Calculated properties

Formula, Symmetry, Method, Volume [Å³ per atom]
hexagonal Ga₅CuSc₃, "P6̄2m, No. 189", PBEsol, 16.6